Simulation summary

r2SCAN run on Pd8AgAl2 in Immm finished: silver electric field gradient (Vzz) = 1.16 ×10²¹ V/m², (Vxx − Vyy)/Vzz at the Ag site = 0.41, aluminum electric field gradient (Vzz) = -0.99 ×10²¹ V/m², (Vxx − Vyy)/Vzz at the Al site = 0.44, magnitude of the Al quadrupole coupling constant = 3.50 MHz, frequency of the uppermost Al NQR line = 1.01 MHz
r2SCAN run on monoclinic K3NaCu2P2 in Pm, monoclinic finished: CBM effective mass = 0.39 m₀
r2SCAN run on hexagonal ReTc in P-6m2, hexagonal finished: reflectivity for light of wavelength 450 nm = 61 %, reflectivity for light of wavelength 550 nm = 60 %, reflectivity for light of wavelength 633 nm = 59 %, reflectivity for light of wavelength 650 nm = 59 %
HSE06 run on C13H19ClO3 in P21 finished: calculated VBM–CBM gap = 4.9 eV
TASK run on tetragonal Hf2Pt2AlSb in P-4m2, tetragonal finished: calculated VBM–CBM gap = 1.1 eV
MS-B86bl run on BaSr3Cu4Sb4 in C2/m (remark: doubtful: it includes the strain energy of another functional's geometry) finished: ΔHf = -0.7 eV atom⁻¹
r2SCAN+rVV10 run on beta-TeI in C2/m, monoclinic, 300 K finished: a-axis lattice thermal conductivity of a single 100 nm grain = 0.34 W m⁻¹ K⁻¹, lattice contribution to the thermal conductivity along b within one grain of size 100 nm = 1.7 W m⁻¹ K⁻¹, c-axis lattice thermal conductivity of a single 100 nm grain = 0.31 W m⁻¹ K⁻¹
Boltzmann transport at a constant relaxation time (r2SCAN's bands fitted to HSE06's, with spin-orbit coupling) run on Mg2Ge2As3P in C2, temperature: 600, bands: hse06, doping: 19 finished: CRTA Seebeck coefficient α at nh = 10¹⁹ cm⁻³ and T = 600 K = 359 μV/K, hole conductivity effective mass at 600 K and a carrier concentration of 10¹⁹ cm⁻³ = 0.54 m₀, Nv*K* for 10¹⁹ holes/cm³ at T = 600 K = 1.8, p-type PF_max (600 K, τ = 10 fs) = 29.1 μW/(cm K²), p-type PF_max (best axis, 600 K, τ = 10 fs) = 35.3 μW/(cm K²), thermoelectric power factor (PF) anisotropy ratio, best/worst axis, with hole doping optimised for the best axis (T = 600 K) = 1.4
r2SCAN+rVV10 run on monoclinic CuGaZrTe3 in P21/m, monoclinic finished: NN Cu–Te separation = 2.60 Å, NN Zr–Te separation = 2.82 Å, NN Ga–Te separation = 3.12 Å
r2SCAN run on tetragonal Ca4AsPO in I4mm, tetragonal finished: mass-specific isochoric heat capacity at 298 K = 0.563 J/(g K)
r2SCAN run on trigonal Sc3CNS in P-3m1, trigonal finished: calculated VBM–CBM gap = 0.0 eV
WC run on cubic LiS in F-43m, cubic (remark: doubtful: it includes the strain energy of another functional's geometry) finished: energy per atom referenced to the P63/mmc structure = 679.4 meV per atom
PBEsol run on rhombohedral BaSrSTe in R3m, rhombohedral (remark: without LO-TO splitting) finished: highest Γ-point phonon frequency = 179 cm⁻¹
r2SCAN run on monoclinic Sr4LaO(BO3)3 in Cm, monoclinic finished: ⟨q_Bader⟩(Sr) = 1.64 e, ⟨q_Bader⟩(La) = 2.18 e, ⟨q_Bader⟩(B) = 2.39 e, ⟨q_Bader⟩(O) = -1.59 e
PBEsol run on tetragonal MgLi2GeSe4 in I-42m, tetragonal finished: V/N = 24 Å³ per atom
r2SCAN+rVV10 run on monoclinic Ba2CaAl2Sb4 in C2/m, monoclinic finished: elastic modulus c11 = 60.8 GPa, elastic modulus c12 = 17.6 GPa, elastic modulus c13 = 20.5 GPa, elastic modulus c22 = 80.4 GPa, elastic modulus c23 = 26.9 GPa, elastic modulus c33 = 71.0 GPa
r2SCAN+U run on triclinic Ca2MnCr2O8·2H2O in P-1, triclinic finished: V/N = 11 Å³ per atom
r2SCAN run on tetragonal Sc2Pb in P4/nmm, tetragonal finished: mean density of states in a window of roughly ±0.2 eV centred on EF = 0.590 states/eV per atom
r2SCAN run on rhombohedral Ba3SrMg2Te2O12 in R3m, rhombohedral finished: Ba 5p electron count per atom (filled states) = 5.9, Ba 5p-band center vs. VBM (occupied states) = -10.12 eV, Te 5s electron count per atom (filled states) = 0.7, Te 5s-band center vs. VBM (occupied states) = -9.13 eV, Te 5p electron count per atom (filled states) = 1.2, Te 5p-band center vs. VBM (occupied states) = -5.14 eV
r2SCAN run on tetragonal Ca3AuIn2 in P4/mmm, tetragonal finished: mean density of states in a window of roughly ±0.4 eV centred on EF = 0.484 states/eV per atom, maximum zone-centre vibrational frequency of the computational cell = 198.2 cm⁻¹
r2SCAN+U run on CoP2O6 in C2/c, at 600 K finished: force from third-order IFCs as % of that from second-order IFCs at classical thermal displacements = 19, percent 4-phonon contribution to τ⁻¹ of heat-carrying phonons = 26, 100 × κC/(κP + κC) = 21
r2SCAN run on tetragonal Cs2MgF4 in I4/mmm, tetragonal finished: magnitude of the Mg quadrupole coupling constant = 8.29 MHz, frequency of the uppermost Mg NQR line = 2.49 MHz
HSE06 run on alpha-Zr2N2S finished: ΔHf = -1.9 eV atom⁻¹
PBEsol run on tetragonal Pt4NiCd in P4/mmm, tetragonal finished: c33 = 295.7 GPa, c44 = 92.39 GPa, largest on-site spin moment = 0.765 Bohr magnetons, mL (most magnetic element) = 0.007 Bohr magnetons, νH = 0.348, vL (polycrystal) = 4.346 km/s
PBEsol run on CaCu2Ga in R-3m finished: ΔHf = -0.3 eV atom⁻¹
PBEsol run on Zr6O3N in R32, R32 order with 50% unlike pairs finished: ΔHf = -2.1 eV atom⁻¹
r2SCAN run on monoclinic Y8C3O2 in C2/m, monoclinic finished: ΔHf = -1.3 eV atom⁻¹
r2SCAN run on orthorhombic MgNi2Sn2(100) surface in Pmmn, orthorhombic, MgNi2Sn2-terminated, with MgNi2Sn2 beneath finished: mean of the two principal surface stresses (tension positive) = 2.3 N/m
PBEsol run on tetragonal Mo4Cr5(110) surface in I4/mmm, tetragonal, 6.3 Å thick film finished: mean density of states in a window of roughly ±0.2 eV centred on EF = 1.115 states/eV per atom
r2SCAN run on orthorhombic FeNi5Pt2 in Pbam, orthorhombic finished: avg. Bader vol. (Fe) = 9.8 Å^3, avg. Bader vol. (Ni) = 10.5 Å^3, avg. Bader vol. (Pt) = 17.1 Å^3
r2SCAN run on wurtzite-derived beta-CuGaO2(010) surface, O-terminated, with CuGa beneath, from the bulk band edges finished: valence band maximum below the vacuum level = 5.7 eV
r2SCAN+rVV10 run on Fm-3m LiI(111) on P-62m CaAgAs(10-10) finished: work of separation W_sep = 1.03 J/m², smallest cross-interface atomic separation = 2.71 Å, dipole-induced potential shift at the interface = -0.379 eV